r2SCAN gives Na3LiRuO5 (space group P-1) a net moment of 0.0 μB/atom.
r²SCAN+rVV10 predicts that Mg₂SnSiN₄ (space group I-42m) has a net moment of 0.0 μB/atom.
r²SCAN+rVV10 predicts that MnCr2O8 (space group C2/m) has a net moment of 0.0 μB/atom.
r²SCAN+rVV10 predicts that CdBe2Te3 (space group Fdd2) has a net moment of 0.0 μB/atom.
GAM predicts that the (10-10) surface of ZrFeSb (space group P63mc) (11.2 Å film) has a net moment of 0.6 μB/atom.
r²SCAN+rVV10 gives CrSbSe₄ (space group C2/m) (remark: the magnetic order is undecided) a net moment of 0.5 μB/atom.
r²SCAN+U gives NiCr₂O₇ (space group Pnma) (remark: the magnetic order is undecided) a net moment of 0.2 μB/atom.
r2SCAN gives YMgPd (space group P-62m) a net moment of 0.0 μB/atom.